Simulation summary

* DyH2I in R-3m: r2SCAN+rVV10 main component Vzz of the EFG tensor at I 11.1 ×10²¹ V/m², EFG asymmetry (I) 0.00, modulus of the iodine nuclear quadrupole coupling e²Qq/h 185 MHz, max. NQR freq. (I) 55.6 MHz
* PrV2Al20 in Fd-3m: DFT (r2SCAN) main component Vzz of the EFG tensor at Pr 0.00 ×10²¹ V/m², main component Vzz of the EFG tensor at V -2.22 ×10²¹ V/m², EFG asymmetry (V) 0.00, modulus of the vanadium nuclear quadrupole coupling e²Qq/h 2.80 MHz, max. NQR freq. (V) 0.599 MHz
* Pd2Au5In4 in P2/m: DFT (r2SCAN) main component Vzz of the EFG tensor at Pd 2.38 ×10²¹ V/m², EFG asymmetry (Pd) 0.49, modulus of the palladium nuclear quadrupole coupling e²Qq/h 38.0 MHz, max. NQR freq. (Pd) 10.9 MHz
* Li2HfN2 in P-3m1: DFT (r2SCAN) main component Vzz of the EFG tensor at Li 0.017 ×10²¹ V/m², EFG asymmetry (Li) 0.00, modulus of the lithium nuclear quadrupole coupling e²Qq/h 0.017 MHz, max. NQR freq. (Li) 0.008 MHz, main component Vzz of the EFG tensor at Hf 5.99 ×10²¹ V/m², EFG asymmetry (Hf) 0.00
* K3Li2RhF9 in P-3m1: DFT (r2SCAN) main component Vzz of the EFG tensor at Li 0.19 ×10²¹ V/m², EFG asymmetry (Li) 0.02, modulus of the lithium nuclear quadrupole coupling e²Qq/h 0.184 MHz, max. NQR freq. (Li) 0.092 MHz, main component Vzz of the EFG tensor at Rh 23.8 ×10²¹ V/m², EFG asymmetry (Rh) 0.19
* Hf2Ta3Ru in P6_3/mmc: DFT (r2SCAN) main component Vzz of the EFG tensor at Hf -11.8 ×10²¹ V/m², EFG asymmetry (Hf) 0.00, modulus of the hafnium nuclear quadrupole coupling e²Qq/h 960 MHz, max. NQR freq. (Hf) 206 MHz, main component Vzz of the EFG tensor at Ta -7.92 ×10²¹ V/m², EFG asymmetry (Ta) 0.53
* K2Ti(O2)F4·H2O in P2_1/c: DFT (r2SCAN) main component Vzz of the EFG tensor at Ti 1.47 ×10²¹ V/m², EFG asymmetry (Ti) 0.79, modulus of the titanium nuclear quadrupole coupling e²Qq/h 8.80 MHz, max. NQR freq. (Ti) 1.76 MHz
* C8H10Br2MnN4O2 in C2/c: r2SCAN+rVV10 main component Vzz of the EFG tensor at Mn 0.88 ×10²¹ V/m², EFG asymmetry (Mn) 0.41, modulus of the manganese nuclear quadrupole coupling e²Qq/h 7.03 MHz, max. NQR freq. (Mn) 2.04 MHz, main component Vzz of the EFG tensor at O -14.8 ×10²¹ V/m², EFG asymmetry (O) 0.79
* CaAgO2 in C2/m: DFT (r2SCAN) main component Vzz of the EFG tensor at Ca -3.27 ×10²¹ V/m², EFG asymmetry (Ca) 0.27, modulus of the calcium nuclear quadrupole coupling e²Qq/h 3.23 MHz, max. NQR freq. (Ca) 0.687 MHz
* magnesium fluosilicate in P-31c: DFT (r2SCAN) main component Vzz of the EFG tensor at F 13.9 ×10²¹ V/m², EFG asymmetry (F) 0.15
* K2HgSnI6 in R3: r2SCAN+rVV10 main component Vzz of the EFG tensor at Sn -2.96 ×10²¹ V/m², EFG asymmetry (Sn) 0.00
* Ni2MnSbO6 in P1: r2SCAN+U main component Vzz of the EFG tensor at Mn -5.35 ×10²¹ V/m², EFG asymmetry (Mn) 0.16, modulus of the manganese nuclear quadrupole coupling e²Qq/h 42.7 MHz, max. NQR freq. (Mn) 12.7 MHz, main component Vzz of the EFG tensor at Sb -9.86 ×10²¹ V/m², EFG asymmetry (Sb) 0.10
* YTi2Sn in Cmcm: DFT (r2SCAN) main component Vzz of the EFG tensor at Y -0.99 ×10²¹ V/m², EFG asymmetry (Y) 0.09, main component Vzz of the EFG tensor at Sn 3.46 ×10²¹ V/m², EFG asymmetry (Sn) 0.07
* BaY2MnS5 in I4/mcm: DFT (r2SCAN) main component Vzz of the EFG tensor at Mn -3.83 ×10²¹ V/m², EFG asymmetry (Mn) 0.00, modulus of the manganese nuclear quadrupole coupling e²Qq/h 30.6 MHz, max. NQR freq. (Mn) 9.17 MHz
* Ce(IO3)4 in P4_2/n: r2SCAN+rVV10 main component Vzz of the EFG tensor at Ce -4.15 ×10²¹ V/m², EFG asymmetry (Ce) 0.00, main component Vzz of the EFG tensor at I -54.6 ×10²¹ V/m², EFG asymmetry (I) 0.27, modulus of the iodine nuclear quadrupole coupling e²Qq/h 908 MHz, max. NQR freq. (I) 269 MHz
* Mg4Ga3 in P6_3/m: DFT (r2SCAN) main component Vzz of the EFG tensor at Ga -2.82 ×10²¹ V/m², EFG asymmetry (Ga) 0.75, modulus of the gallium nuclear quadrupole coupling e²Qq/h 11.7 MHz, max. NQR freq. (Ga) 6.36 MHz
* CsHgAsSe3 in P21/c: r2SCAN+rVV10 main component Vzz of the EFG tensor at Cs 5.40 ×10²¹ V/m², EFG asymmetry (Cs) 0.95, modulus of the cesium nuclear quadrupole coupling e²Qq/h 0.448 MHz, max. NQR freq. (Cs) 0.087 MHz, main component Vzz of the EFG tensor at As -15.9 ×10²¹ V/m², EFG asymmetry (As) 0.10
* YTaCo in P4/nmm: DFT (r2SCAN) main component Vzz of the EFG tensor at Co -3.44 ×10²¹ V/m², EFG asymmetry (Co) 0.00, modulus of the cobalt nuclear quadrupole coupling e²Qq/h 34.9 MHz, max. NQR freq. (Co) 7.49 MHz
* Nb2NiB2 in Cmmm: DFT (r2SCAN) main component Vzz of the EFG tensor at Nb -2.74 ×10²¹ V/m², EFG asymmetry (Nb) 0.16, modulus of the niobium nuclear quadrupole coupling e²Qq/h 21.2 MHz, max. NQR freq. (Nb) 3.53 MHz, main component Vzz of the EFG tensor at Ni -3.54 ×10²¹ V/m², EFG asymmetry (Ni) 0.40
* MgBi2 in C2/m: r2SCAN+rVV10 main component Vzz of the EFG tensor at Mg -0.62 ×10²¹ V/m², EFG asymmetry (Mg) 0.52, modulus of the magnesium nuclear quadrupole coupling e²Qq/h 2.98 MHz, max. NQR freq. (Mg) 0.855 MHz
* CsGaBP2O8(OH) in P2_1/c: DFT (r2SCAN) main component Vzz of the EFG tensor at B -0.24 ×10²¹ V/m², EFG asymmetry (B) 0.22, modulus of the boron nuclear quadrupole coupling e²Qq/h 0.231 MHz, max. NQR freq. (B) 0.116 MHz
* Li2BaMg2Si2 in R-3m: DFT (r2SCAN) main component Vzz of the EFG tensor at Li 0.27 ×10²¹ V/m², EFG asymmetry (Li) 0.00, modulus of the lithium nuclear quadrupole coupling e²Qq/h 0.262 MHz, max. NQR freq. (Li) 0.131 MHz, main component Vzz of the EFG tensor at Ba -6.44 ×10²¹ V/m², EFG asymmetry (Ba) 0.00
* NiRh3Pt4 in I4/mmm: DFT (r2SCAN) main component Vzz of the EFG tensor at Ni -0.51 ×10²¹ V/m², EFG asymmetry (Ni) 0.00, modulus of the nickel nuclear quadrupole coupling e²Qq/h 1.99 MHz, max. NQR freq. (Ni) 0.995 MHz
* Rh2NbSi in P4/mmm: DFT (r2SCAN) main component Vzz of the EFG tensor at Rh -4.04 ×10²¹ V/m², EFG asymmetry (Rh) 0.00, main component Vzz of the EFG tensor at Nb -0.35 ×10²¹ V/m², EFG asymmetry (Nb) 0.00, modulus of the niobium nuclear quadrupole coupling e²Qq/h 2.71 MHz, max. NQR freq. (Nb) 0.452 MHz
* Ba6P3S in P2_1/c: r2SCAN+rVV10 main component Vzz of the EFG tensor at S 1.94 ×10²¹ V/m², EFG asymmetry (S) 0.71, modulus of the sulfur nuclear quadrupole coupling e²Qq/h 3.26 MHz, max. NQR freq. (S) 1.76 MHz
* InPO4·H2O in P-1: DFT (r2SCAN) main component Vzz of the EFG tensor at In 5.47 ×10²¹ V/m², EFG asymmetry (In) 0.23, modulus of the indium nuclear quadrupole coupling e²Qq/h 102 MHz, max. NQR freq. (In) 17.0 MHz, main component Vzz of the EFG tensor at P 1.63 ×10²¹ V/m², EFG asymmetry (P) 0.71
* BaSr4Au2 in P21/m: DFT (r2SCAN) main component Vzz of the EFG tensor at Ba 4.82 ×10²¹ V/m², EFG asymmetry (Ba) 0.25, modulus of the barium nuclear quadrupole coupling e²Qq/h 27.5 MHz, max. NQR freq. (Ba) 13.9 MHz
* Ba4Pd in C2/c: r2SCAN+rVV10 main component Vzz of the EFG tensor at Pd 0.93 ×10²¹ V/m², EFG asymmetry (Pd) 0.07, modulus of the palladium nuclear quadrupole coupling e²Qq/h 14.9 MHz, max. NQR freq. (Pd) 4.46 MHz
* Sc5Mg2Fe2 in Cmce: DFT (r2SCAN) main component Vzz of the EFG tensor at Mg -0.88 ×10²¹ V/m², EFG asymmetry (Mg) 0.20, modulus of the magnesium nuclear quadrupole coupling e²Qq/h 4.26 MHz, max. NQR freq. (Mg) 1.27 MHz, main component Vzz of the EFG tensor at Fe 1.36 ×10²¹ V/m², EFG asymmetry (Fe) 0.92
* Sr2Zn2O2SeS in P3m1: DFT (r2SCAN) main component Vzz of the EFG tensor at Se -7.39 ×10²¹ V/m², EFG asymmetry (Se) 0.00, main component Vzz of the EFG tensor at S -6.24 ×10²¹ V/m², EFG asymmetry (S) 0.00, modulus of the sulfur nuclear quadrupole coupling e²Qq/h 10.5 MHz, max. NQR freq. (S) 5.23 MHz
* Ti3PtN in Imma: DFT (r2SCAN) main component Vzz of the EFG tensor at N -0.16 ×10²¹ V/m², EFG asymmetry (N) 0.73, modulus of the nitrogen nuclear quadrupole coupling e²Qq/h 0.081 MHz, max. NQR freq. (N) 0.075 MHz
* CuNiSbS3 in P2_12_12_1: DFT (r2SCAN) main component Vzz of the EFG tensor at Cu 1.91 ×10²¹ V/m², EFG asymmetry (Cu) 0.24, modulus of the copper nuclear quadrupole coupling e²Qq/h 10.2 MHz, max. NQR freq. (Cu) 5.13 MHz, main component Vzz of the EFG tensor at Ni -8.90 ×10²¹ V/m², EFG asymmetry (Ni) 0.24